1. AuAgCl6 [P312, trigonal]: r2SCAN formation energy -0.3 eV atom⁻¹
2. MgPt7Sn2P2 [I4/mmm]: r2SCAN formation energy -0.6 eV atom⁻¹
3. Y3Ir2 [R-3, rhombohedral]: r2SCAN formation energy -0.8 eV atom⁻¹
4. Ca7CrTa32O88 [C2, monoclinic]: r2SCAN formation energy -3.2 eV atom⁻¹
5. Ag3SbS2TeSe [P1, triclinic]: HSE06 formation energy -0.2 eV atom⁻¹
6. CoSc2IrO8 [Cmmm, orthorhombic]: r²SCAN+U formation energy -2.1 eV atom⁻¹
7. Ti3NiRu2 [P4/mmm, tetragonal]: r2SCAN formation energy -0.7 eV atom⁻¹
8. Nb2CuSi2 [Immm, orthorhombic]: r2SCAN formation energy -0.6 eV atom⁻¹
9. Ag2HgSnSe4 [I-42m, tetragonal]: r²SCAN+rVV10 formation energy -0.3 eV atom⁻¹
10. CrSe3 [P21/c]: r²SCAN+rVV10 formation energy -0.5 eV atom⁻¹
11. magnesium ditelluride [Pnnm, orthorhombic]: r²SCAN+rVV10 formation energy -0.7 eV atom⁻¹
12. MgTaF6 [Fm-3m]: PBEsol formation energy -3.2 eV atom⁻¹